Within DFT-r2SCAN, ordered Cu3Ga0.5Al0.5 [Pmm2] is found to have an optical reflectivity R at 450 nm of 33 %, an optical reflectivity R at 550 nm of 68 %, an optical reflectivity R at 633 nm of 85 % and an optical reflectivity R at 650 nm of 86 %.
Within DFT-r2SCAN, ordered Ta3Ga0.5Al0.5 [R-3] is found to have an optical reflectivity R at 450 nm of 53 %, an optical reflectivity R at 550 nm of 58 %, an optical reflectivity R at 633 nm of 57 % and an optical reflectivity R at 650 nm of 57 %.
SrGa3Sn intermetallic [Imm2] was studied in DFT-r2SCAN, where its optical reflectivity R at 450 nm equals 63 %, its optical reflectivity R at 550 nm equals 59 %, its optical reflectivity R at 633 nm equals 58 % and its optical reflectivity R at 650 nm equals 58 %.
Within DFT-r2SCAN, Sc6InP2S3 [C2/m] is found to have an optical reflectivity R at 450 nm of 34 %, an optical reflectivity R at 550 nm of 39 %, an optical reflectivity R at 633 nm of 44 % and an optical reflectivity R at 650 nm of 44 %.